Calculated properties

According to DFT-r2SCAN, SrMgZn2 (R-3m) has a theoretical density of 3.971 g cm⁻³, a mean nearest-neighbour distance of 2.831 Å, a lattice parameter a of 4.598 Å, a unit cell dimension c of 16.63 Å and a Zn-site bond length averaged over the 7 nearest neighbours of 2.824 Å.
At the r2SCAN+rVV10 level, glassy Al0.55Y0.31Si0.14O1.57 (remark: a learned potential made the glass) shows a density (d) of 3.751 g cm⁻³, a Young's modulus E of 115.781 GPa, an average cation CN of 4.996, an average bond length of 1.981 Å and a formation energy per atom (E_form) of -3.400 eV/atom.
According to DFT-r2SCAN, HfPb2GeO8 (Imm2) has a theoretical density of 8.854 g cm⁻³, a mean nearest-neighbour distance of 1.991 Å, a lattice parameter a of 6.772 Å, a b of 6.786 Å, a unit cell dimension c of 6.477 Å and a Pb-site bond length averaged over the 6 nearest neighbours of 2.161 Å.
At the DFT-r2SCAN level, Au2In3Ag (P-4m2) shows a theoretical density of 10.25 g cm⁻³, a mean nearest-neighbour distance of 2.809 Å, a lattice parameter a of 4.595 Å, a unit cell dimension c of 6.493 Å and an Ag-site bond length averaged over the 4 nearest neighbours of 2.825 Å.
At the r2SCAN+U level, CrTiSnO6 (P4_2nm) shows a theoretical density of 5.44 g cm⁻³.
According to DFT-r2SCAN, Mg2TaN3 (Cmc21) has a theoretical density of 5.72 g cm⁻³, an E_compound − E_competing phases of 58 meV atom⁻¹ and an E_coh per atom of 5.55 eV/atom.
According to DFT-r2SCAN, ThCr2Si2-type SrCo2Si2 has a theoretical density of 5.26 g cm⁻³, an E_compound − E_competing phases of -10 meV atom⁻¹, an E_coh per atom of 4.57 eV/atom and a density of states at the Fermi level of 0.32 per eV per atom.
At the r2SCAN+rVV10 level, BiCl (P-3m1) shows a theoretical density of 6.10 g cm⁻³, an E_compound − E_competing phases of 257 meV atom⁻¹, an E_coh per atom of 2.47 eV/atom and a density of states at the Fermi level of 0.07 per eV per atom.